A15 Mo3Pt [Pm-3n] | r2SCAN (remark: doubtful: the average over energy may be far from the value at the Fermi level itself, and can even change the other way) | density of states within about 0.2 eV of the Fermi level 1.027 states/eV per atom